Simulation summary

* ordered Mg₀.₅Zn₀.₅Te in #115: HSE06 average volume per atom 31 Å³ per atom
* Na₂LiAsSe₄ in #82: r²SCAN+rVV10 calculated minimum direct band gap 1.19 eV
* YScO₂Se in #156: r2SCAN net spin moment 0.0 Bohr magnetons per atom
* SrAu₃Al₂ in #62: r2SCAN V_zz(Sr) 3.85 ×10²¹ V/m², quadrupole asymmetry parameter for strontium 0.52, Sr quadrupolar coupling constant C_Q (absolute value) 28.4 MHz, highest-frequency Sr NQR line 4.62 MHz, V_zz(Al) -1.10 ×10²¹ V/m², quadrupole asymmetry parameter for aluminum 0.82
* Ca3Ga3TaSi2O14 in P321: revPBE+D3 high-frequency dielectric constant 3.49
* NaAgP₂O₆ in #15: r2SCAN hole effective mass m_h* at 24° to the [101] axis 4.5 mₑ, hole mass along the b-axis 6.5 mₑ, hole effective mass m_h* at 18° to the [10−1] axis 6.9 mₑ
* V₄Co₅As₅ in #82: r2SCAN ΔE_hull 0.0 meV per atom, E_coh 4.49 eV/atom, crystal density 7.24 g/cm³
* Sr₂Te₂S₅ in #2: r²SCAN+rVV10 single-crystal elastic constant C11 52.6 GPa, single-crystal elastic constant C12 27.9 GPa, single-crystal elastic constant C13 21.5 GPa, single-crystal elastic constant C22 56.2 GPa, single-crystal elastic constant C23 24.9 GPa, single-crystal elastic constant C33 56.8 GPa